Computed values

We ran r²SCAN on HfRu2Ge [P4/mmm] (remark: doubtful: the k-mesh, or the interpolation on it, may be too coarse) and found that its linear thermal expansivity normal to the c-axis at room temperature is 7.331 ppm/K and its linear thermal expansivity along c at room temperature is 9.080 ppm/K.